DFT results

crystal & space group & theory & result \\
\hline
CaPd3Sn2 & Pnma & DFT-r2SCAN & electronic density of states at the Fermi level N(EF) 0.41 per eV per atom \\
monoclinic ordered Ba3GeBr1.5Cl0.5 & C2/m & r2SCAN+rVV10 & formation energy -1.64 eV/atom \\